Computed values

We ran r2SCAN+rVV10 on Cu2Se5Te2 in #12 and found that its band center ε_4p − EF of occupied Se states is -3.47 eV. When K2MnSe6U2 in #12 is calculated with r2SCAN+rVV10, the band center ε_5f − EF of occupied U states is -1.06 eV, the 4p orbital population per Se atom (occupied states) is 4.6 and the band center ε_4p − EF of occupied Se states is -2.88 eV. We ran r²SCAN on As2Ni4Y in #136 and found that its band center ε_4p − EF of occupied As states is -4.77 eV.